Computed values

r2SCAN meta-GGA gives Zr3Ti13 (Amm2, No. 38) an unscreened plasma frequency of 3.13 eV, a Fermi velocity vF (rms) of 2.81 ×10⁵ m/s, an interconnect figure of merit ρλ of 14.9 ×10⁻¹⁶ Ω m², a lowest Drude plasma frequency of 2.96 eV, a maximum plasma frequency of 3.28 eV and a figure of merit ρλ along the optimal transport axis of 13.2 ×10⁻¹⁶ Ω m².